Calculated properties

DFT (PBE) run on Zr2HfN3 (Immm) finished: unit cell volume = 143.8 Å³, number of atoms in the cell = 12
MACE-MPA-0 (machine-learned potential) run on BiTiO3 (R3m) finished: unit cell volume (hexagonal axes) = 196.8 Å³, number of atoms in the cell = 15
r²SCAN+rVV10 run on C12H19NO3 (P1) finished: unit cell volume (70 atoms) = 591.5 Å³
r²SCAN+rVV10 run on InAl4GaN6 (P3m1) finished: unit cell volume = 136.0 Å³, number of formula units Z = 1
DFT (PBEsol) run on Nb3Zn (Pm-3m) finished: unit cell volume (4 atoms) = 66.21 Å³, volume per atom = 16.55 Å³
r2SCAN meta-GGA run on AlGeSbO6 (P42nm) finished: unit cell volume = 177.8 Å³, number of formula units Z = 2
r2SCAN meta-GGA run on LiGeBO4 (I212121) finished: unit cell volume = 247.5 Å³, number of formula units Z = 4
SOGGA run on ordered BaS0.5Te0.5 (R3m) finished: unit cell volume (hexagonal axes, 12 atoms) = 431.8 Å³
r2SCAN meta-GGA run on HfSnB (P-3m1) finished: unit cell volume = 97.92 Å³, number of formula units Z = 2
DFT (PBEsol) run on HfSn3Zr4O2 (Fmmm) finished: unit cell volume (Z = 4) = 761.3 Å³
r2SCAN meta-GGA run on Mn5Si3-type Zr5Si3 finished: unit cell volume = 308.6 Å³, number of formula units Z = 2
SevenNet-l3i5 (machine-learned potential) run on ScMn4P2 (P42/mnm) finished: unit cell volume = 174.0 Å³, number of atoms in the cell = 14